Simulation summary

formula	space group	case	method	result	experimental value
Co10CuPd	P-6m2	2 + 2 superlattice	PBEsol+DMFT	Sommerfeld parameter γ 152.5 mJ/(mol K²)	-
hcp Rh	P63/mmc	-	r2SCAN	S_298.15 33.19 J/(mol K)	Rh (Fm-3m): standard entropy 32 J/(mol K) (298 K)
HfTiAsB	P63mc	on the lattice of HfTiAsP	PBEsol+DMFT	Sommerfeld parameter γ 4.200 mJ/(mol K²)	-
cubic Gd3ZrO	Pm-3m	-	r2SCAN	E_above_hull 122 meV per atom; cohesive energy 5.24 eV atom⁻¹; electronic DOS g(EF) 0.86 per eV per atom; band value of the electronic specific heat coefficient 10.15 mJ/(mol K²); ρ 8.14 g cm⁻³	-